Computed values

According to r2SCAN+rVV10, hexagonal BaCuAs [P6₃/mmc, no. 194] has a percent change of axes for 1 percent of volume (a) of 0.30 and a percent change of axes for 1 percent of volume (c) of 0.41.
According to DFT-r2SCAN, Mg3In [P63/mmc] has a percent change of axes for 1 percent of volume (a) of 0.32 and a percent change of axes for 1 percent of volume (c) of 0.36.
According to r2SCAN+U, brownmillerite Ca₂Fe₂O₅ has a percent change of axes for 1 percent of volume (a) of 0.37, a percent change of axes for 1 percent of volume (b) of 0.36 and a percent change of axes for 1 percent of volume (c) of 0.28.
According to DFT-r2SCAN, monoclinic Y₂Cr₂C₃ [C2/m, no. 12] has a percent change of axes for 1 percent of volume (a) of 0.35, a percent change of axes for 1 percent of volume (b) of 0.37 and a percent change of axes for 1 percent of volume (c) of 0.29.
At the DFT-r2SCAN level, orthorhombic CsSnF₃ [Pnma, no. 62] shows a percent change of axes for 1 percent of volume (a) of 0.70, a percent change of axes for 1 percent of volume (b) of -0.01 and a percent change of axes for 1 percent of volume (c) of 0.31.
According to DFT-r2SCAN, GaAl7O12 [R-3] has a percent change of axes for 1 percent of volume (a) of 0.32 and a percent change of axes for 1 percent of volume (c) of 0.36.